We ran r2SCAN meta-GGA on Ti6CN (P-31c, #163) and found that its plasma frequency along the a axis is 1.9 eV and its c-axis plasma frequency is 1.6 eV.
When Sc4Ge4NO2F27 (P1) is calculated with r2SCAN+rVV10, the formation energy from the elements is -3.1 eV per atom.
When K2O(111) (Fm-3m) on a SnSe2(0001) (P-3m1) substrate is calculated with r2SCAN+rVV10 with HSE06 band edges, the Ev(K2O) - Ev(SnSe2) is 0.444 eV and the Ec(K2O) - Ec(SnSe2) is 2.39 eV.
We ran r2SCAN meta-GGA on HfZrTiZn (P4mm, #99) and found that its principal EFG component Vzz at the Zn site is -2.24 ×10²¹ V/m², its zinc electric field gradient (EFG) asymmetry parameter is 0.00, its magnitude of the Zn quadrupole coupling constant is 6.62 MHz and its maximum zinc nuclear quadrupole resonance (NQR) frequency is 1.99 MHz.
When C13H7Cl2FO2 (P2_1, #4) is calculated with r2SCAN+rVV10, the per-atom electron population of the occupied Cl(3p) states is 5.1, the band center ε_3p − E_VBM of occupied Cl states is -3.16 eV, the per-atom electron population of the occupied F(2p) states is 5.3 and the band center ε_2p − E_VBM of occupied F states is -6.26 eV.
We ran HSE06 with spin–orbit coupling on SrGa2Te4 (Cccm, #66) and found that its Seebeck coefficient at zero doping and 600 K with 1/τ(E) ∝ DOS(E) is -686 μV K⁻¹ and its Seebeck coefficient at zero doping and 900 K with 1/τ(E) ∝ DOS(E) is -488 μV K⁻¹.
When interstitial K diffusion in ZnS (zinc monosulfide) (zinc-blende, q=+1) is calculated with HSE06 hybrid DFT (remark: The lowest form's or the saddle's largest moves, in the smaller cell and then in HSE06, add up to over 0.8 Å, so HSE06's value is less sure; this method missed its lab check), the three-dimensional diffusion barrier is 0.26 eV.
We ran r2SCAN meta-GGA on Rh5Zn (P4/mmm, #123) and found that its interband contribution to ε2 at 0.5 eV is 196, its interband contribution to ε2 at 0.75 eV is 103, its interband contribution to ε2 at 1 eV is 70, its interband contribution to ε2 at 1.25 eV is 52, its interband contribution to ε2 at 1.5 eV is 47 and its interband contribution to ε2 at 2 eV is 29.
When Fe5Pt4Ni4 (I4/m, #87) is calculated with r2SCAN meta-GGA (remark: doubtful: it includes the strain energy of another functional's geometry), the formation energy from the elements is -0.2 eV per atom.
We ran r2SCAN meta-GGA on Ni4Rh (I4/m, #87) and found that its local magnetic moment on Ni is 0.87 μ_B and its local magnetic moment on Rh is 0.80 μ_B.
We ran HSE06 hybrid DFT on Ba2GaMoO6 (I4/mmm, #139) and found that its calculated electronic band gap is 1.6 eV.
When GaPOSe3 (P1, #1) is calculated with r2SCAN meta-GGA, the mean atoms-in-molecules (AIM) basin volume for Ga is 13.7 Å³, the mean atoms-in-molecules (AIM) basin volume for P is 11.7 Å³, the mean atoms-in-molecules (AIM) basin volume for O is 18.0 Å³ and the mean atoms-in-molecules (AIM) basin volume for Se is 33.3 Å³.
When LaTaO4 (lanthanum orthotantalate) (I4_1/a, #88) is calculated with HSE06 hybrid DFT, the lowest optical-branch frequency at the BZ center (negative for an imaginary mode) is 67.24 1/cm.
We ran r2SCAN meta-GGA on Hf6CoP2 (P-62m, #189) and found that its Hf–Co nearest-neighbor distance is 2.52 Å and its Hf–P nearest-neighbor distance is 2.79 Å.
When NaLiSiF6 (P312) is calculated with r2SCAN meta-GGA, the energy above the hull (EAH) is 0.0 meV/atom, the cohesive energy is 4.77 eV per atom and the calculated density is 2.85 g/cm3.
We ran r2SCAN meta-GGA on Cu4ZnGe (Cmcm, #63) and found that its mean atoms-in-molecules (AIM) basin volume for Cu is 12.3 Å³, its mean atoms-in-molecules (AIM) basin volume for Zn is 15.0 Å³ and its mean atoms-in-molecules (AIM) basin volume for Ge is 15.4 Å³.
In experiments on LaCo2B2 (I4/mmm), a = 3.61, c = 10.2 Å (ThCr2Si2 type, polycrystal, powder X-ray diffraction). When LaCo2B2 (I4/mmm, #139) is calculated with r2SCAN meta-GGA, the a-axis lattice constant is 3.580 Å, the lattice parameter c is 10.29 Å, the calculated density is 7.010 g/cm3, the avg. NN distance rNN is 2.193 Å, the shortest Co–neighbor distance in the first coordination shell is 1.973 Å and the maximum distance from Co to its first-shell neighbors is 1.973 Å.
When Ti2RuS4 (C2/m, #12) is calculated with r2SCAN meta-GGA, the mean atoms-in-molecules (AIM) basin volume for Ti is 9.2 Å³, the mean atoms-in-molecules (AIM) basin volume for Ru is 13.8 Å³ and the mean atoms-in-molecules (AIM) basin volume for S is 20.5 Å³.
When the (201) face of La2S3 (dilanthanum trisulfide) (Pnma, #62) (terminated by La (out of LaS), with half a plane of S, S (out of LaS), S, La (out of LaS), S, half a plane of S, S (out of LaS) and 4 La beneath, from the bulk band edges) is calculated with HSE06 hybrid DFT, the CBM depth below vacuum is 3.8 eV.
When V4Mn3Fe (Pmmm) is calculated with r2SCAN meta-GGA, the wavelength at the reflectance minimum is 480 nm and the reflectance at the dip is 47 %.
When V6W5Al (Immm, #71) is calculated with r2SCAN meta-GGA, the elastic modulus c11 is 362 GPa, the elastic modulus c12 is 172 GPa, the elastic modulus c13 is 184 GPa, the elastic modulus c22 is 386 GPa, the elastic modulus c23 is 171 GPa and the elastic modulus c33 is 354 GPa.
We ran r2SCAN meta-GGA on Sr2Rh2ZnGa (Ibam, #72) and found that its Rh–Ga nearest-neighbor distance is 2.50 Å, its Rh–Zn nearest-neighbor distance is 2.57 Å and its Sr–Zn nearest-neighbor distance is 3.23 Å.
We ran r2SCAN+rVV10 on BiSb3 (Pmm2) and found that its volume per atom is 32 Å³ per atom.
When ScNi4Sn (F-43m, #216) is calculated with PBEsol with spin–orbit coupling, the EPC constant λ is 0.39, the share of the total EPC constant due to the three lowest-frequency phonon branches is 43 %, the superconducting transition temperature is 0.19 K, the superconducting critical temperature Tc (anisotropic calculation) is 0.30 K, the McMillan Tc is 0.22 K and the Allen–Dynes Tc is 0.22 K.